DFT results

Formula  Symmetry  Theory  Result
Ni5SiAs  P4/mmm, tetragonal  BEEF-vdW  unit cell volume 84.83 Å³; number of atoms in the cell 7
AuRbCl4  C2/c, monoclinic  GGA-PBE  unit cell volume 787.0 Å³; number of formula units Z 4
HfInSbS5  P2_1/m, monoclinic  r²SCAN+rVV10  unit cell volume 412.5 Å³; number of atoms in the cell 16
CaMn2Ga2  Immm  r²SCAN  unit cell volume 191.9 Å³; number of atoms in the cell 10
Cr2Ba3S6  I4/mmm, tetragonal  GGA-PBEsol  unit cell volume 527.2 Å³; number of formula units Z 2; volume per atom 23.96 Å³
SnSiP2  I-42d, tetragonal  r²SCAN  unit cell volume (16 atoms) 347.3 Å³; volume per atom 21.71 Å³
hexagonal close-packed Ta  -  LDA  unit cell volume 35.52 Å³; number of atoms in the cell 2
Al2Ga2InN5  R3m, rhombohedral  PET-OMat-S (machine-learned potential)  unit cell volume (hexagonal axes) 363.5 Å³; number of formula units Z 3
Sc2BeC2  I4/mmm  r²SCAN  unit cell volume 127.0 Å³; number of atoms in the cell 10
Sn3Ni4Sb  Cm, monoclinic  r²SCAN  unit cell volume 271.9 Å³; number of atoms in the cell 16; volume per atom 16.99 Å³
Ag2KTe2  P2_1/m, monoclinic  r²SCAN+rVV10  unit cell volume (10 atoms) 278.4 Å³
ZrPtAg2O5  P4/mcc, tetragonal  r²SCAN  unit cell volume (Z = 2) 244.8 Å³